1. Hf$_2$ScSi$_2$ (P4/mbm): DFT (PBEsol) electronic DOS in a window of about ±0.4 eV centered on the Fermi energy 0.796 states/eV per atom
2. FeGa5 (I4/mcm): HSE12s electronic DOS in a window of about ±0.4 eV centered on the Fermi energy 0.294 states/eV per atom, electron spin polarization in an energy window around E$_F$ -24.14 %, highest spin moment of any atom 3.091 μ_B
3. Co$_2$ZnZr (P4/mmm), neutral vacancy on the Co sublattice (VCo), 32-site supercell: DFT (PBEsol) electronic DOS in a window of about ±0.4 eV centered on the Fermi energy 0.457 states/eV per atom
4. LaSi$_4$Y$_3$ (Cm): DFT (PBEsol) electronic DOS in a window of about ±0.4 eV centered on the Fermi energy 0.610 states/eV per atom, shear modulus (VRH average) 58.70 GPa, E$_{VRH}$ 143.2 GPa, Poisson's ratio (Hill) 0.220, longitudinal wave speed c$_L$ in a polycrystal 5.787 km s⁻¹, transverse wave speed c$_T$ in a polycrystalline solid 3.468 km s⁻¹
5. ordered Cd$_{0.5}$Hg$_{0.5}$Se$_{0.5}$S$_{0.5}$ (R3m), SL with (m, n) = (1, 1): HSE12s+SOC electronic DOS in a window of about ±0.4 eV centered on the Fermi energy 0.257 states/eV per atom
6. Hf$_3$NiSi$_3$ (C2/m), Ga dopant on a Si site (GaSi) (next to 7 Hf, 1 Ni and 1 Si), 1 out of 18: r2SCAN meta-GGA electronic DOS in a window of about ±0.4 eV centered on the Fermi energy 0.425 states/eV per atom
7. Ga$_2$Ni$_3$Sc (P6$_3$/mmc), [0001] axis strained uniaxially by -3%: HISS+SOC electronic DOS in a window of about ±0.4 eV centered on the Fermi energy 0.301 states/eV per atom
8. ordered V$_2$Te$_{0.5}$Se$_{0.5}$ (Imma): optB88-vdW electronic DOS in a window of about ±0.4 eV centered on the Fermi energy 0.839 states/eV per atom
9. Pt$_2$SrZr$_2$ (I4/mmm), neutral Zr interstitial (Zr$_{i}$), 25-site supercell: r2SCAN meta-GGA (remark: doubtful: the average over energy may be far from the value at the Fermi level itself, and can even change the other way) electronic DOS in a window of about ±0.4 eV centered on the Fermi energy 0.602 states/eV per atom
10. As$_2$Ge (Pa-3): TASK electronic DOS in a window of about ±0.4 eV centered on the Fermi energy 0.294 states/eV per atom
11. Fe3Ir2PdNi6 (Pmm2), on the lattice of Fe3Co2PdNi6: HSE12s (remark: doubtful: it relaxed to a cell whose proportions differ from the given one's by over 8%) electronic DOS in a window of about ±0.4 eV centered on the Fermi energy 0.344 states/eV per atom, electron spin polarization in an energy window around E$_F$ -33.97 %, highest spin moment of any atom 3.798 μ_B
12. Fe2TlS2 (I4/mmm): DFT-LDA electronic DOS in a window of about ±0.4 eV centered on the Fermi energy 0.501 states/eV per atom
13. In$_3$La$_2$MgSr$_2$ (R3m): vdW-DF-cx electronic DOS in a window of about ±0.4 eV centered on the Fermi energy 0.769 states/eV per atom
14. Hf$_2$Ni$_4$P$_4$Zr (I-42m): HSE06 hybrid DFT electronic DOS in a window of about ±0.4 eV centered on the Fermi energy 0.212 states/eV per atom
15. Au$_3$Sr$_7$ (P6$_3$mc), neutral vacancy on the Sr sublattice (VSr) (site 2 of 3), 40-site supercell: mBEEF electronic DOS in a window of about ±0.4 eV centered on the Fermi energy 0.761 states/eV per atom
16. Ge$_2$Ru$_3$Sc$_3$Si (P-62m), neutral interstitial H (H$_{i}$), 27-site supercell: r2SCAN+rVV10 electronic DOS in a window of about ±0.4 eV centered on the Fermi energy 0.304 states/eV per atom
17. BaSrCd3Hg (R3m): r2SCAN meta-GGA electronic DOS in a window of about ±0.4 eV centered on the Fermi energy 0.662 states/eV per atom, formation energy referenced to the F-43m phases of BaSrHg$_4$ and BaSrCd$_4$ -9.939 meV per atom
18. Cu2C3S3 (P-1): r2SCAN+rVV10 (remark: doubtful: the average over energy may be far from the value at the Fermi level itself, and can even change the other way) electronic DOS in a window of about ±0.4 eV centered on the Fermi energy 0.200 states/eV per atom
19. Mo$_3$S$_7$SeV (Cm), [001] axis strained uniaxially by -1%: rVV10 electronic DOS in a window of about ±0.4 eV centered on the Fermi energy 0.341 states/eV per atom, E$_{strain}$ 1.041 meV per atom, uniaxial stress (+ tensile, − compressive) -1.799 GPa
20. MgAu5Ag2 (C2/m): HSEsol electronic DOS in a window of about ±0.4 eV centered on the Fermi energy 0.233 states/eV per atom
21. D03 CoFe$_3$: HSE06 hybrid DFT electronic DOS in a window of about ±0.4 eV centered on the Fermi energy 0.413 states/eV per atom, electron spin polarization in an energy window around E$_F$ -60.47 %, highest spin moment of any atom 2.989 μ_B
22. Co$_8$Ni$_3$Rh$_5$ (P3m1): DFT-LDA electronic DOS in a window of about ±0.4 eV centered on the Fermi energy 1.296 states/eV per atom, electron spin polarization in an energy window around E$_F$ -20.72 %, highest spin moment of any atom 1.731 μ_B
23. Al$_9$MoPtW (P312): r2SCAN meta-GGA electronic DOS in a window of about ±0.4 eV centered on the Fermi energy 0.353 states/eV per atom
24. TaReS4 (P-1), bromine atom occupying a sulfur lattice site (site 3 of 4), 1 out of 24: optB88-vdW electronic DOS in a window of about ±0.4 eV centered on the Fermi energy 0.274 states/eV per atom